{"formula": "Na2Ba", "sg": "P63/mmc", "xc": "PBEsol", "unit-cell volume (Z = 4) [Å³]": 523.2, "volume per atom [Å³]": 43.60}
{"formula": "BiSmCuO4", "sg": "I4mm", "xc": "MACE-MPA-0 (machine-learned potential)", "unit-cell volume [Å³]": 195.8, "number of atoms in the cell": 14}
{"formula": "CaMgFeH6", "sg": "F-43m", "xc": "MACE-MPA-0+D3(BJ) (machine-learned potential)", "unit-cell volume (Z = 4) [Å³]": 283.1}
{"formula": "In3AlP2As2", "sg": "Amm2", "xc": "HSE06", "unit-cell volume [Å³]": 409.5, "number of atoms in the cell": 16}
{"formula": "Y5Rh4Ge10", "sg": "P4/mbm", "xc": "r2SCAN", "unit-cell volume (38 atoms) [Å³]": 723.9}
{"formula": "CdO", "sg": "P42/mnm", "xc": "PET-OMAD-S (machine-learned potential)", "unit-cell volume (8 atoms) [Å³]": 134.7}
{"formula": "InGa3P4", "sg": "Pmm2", "xc": "TM", "remark": "doubtful: the cell isn't fully relaxed", "unit-cell volume (8 atoms) [Å³]": 170.4}
{"formula": "RbKTa2Te2O12", "sg": "Imm2", "xc": "HSE06", "unit-cell volume (36 atoms) [Å³]": 539.6, "volume per atom [Å³]": 14.99}
{"formula": "BaHfIrAl", "sg": "F-43m", "xc": "r2SCAN", "unit-cell volume [Å³]": 325.6, "number of atoms in the cell": 16}
{"formula": "HfMoSi2C4", "sg": "P3m1", "xc": "r²SCAN+SOC", "unit-cell volume [Å³]": 98.62, "number of formula units Z": 1}
{"formula": "CuZnAlSe3", "sg": "Cm", "xc": "PBEsol", "unit-cell volume [Å³]": 523.9, "number of formula units Z": 4}
{"formula": "Li4Mn2AgAs3", "sg": "Imm2", "xc": "HSE06", "unit-cell volume [Å³]": 348.0, "number of atoms in the cell": 20}